Calculations on the (021) surface of LaBiO4 (C2/c) (ending in half a plane of O over O, half a plane of O and O) with r2SCAN meta-GGA yield a surface energy of 0.72 J/m2.
With r2SCAN+rVV10, we obtain for a (11-26)-oriented surface of hexagonal SnTe (P6<sub>3</sub>/mmc) a surface energy of 0.35 J/m2.
With r2SCAN+rVV10, we obtain for a (111)-oriented surface of B2 AlCo a surface energy of 2.86 J/m2.
With r2SCAN meta-GGA, we obtain for a (130)-oriented surface of orthorhombic CsCuHfS<sub>3</sub> (Cmcm) a surface energy of 0.40 J/m2.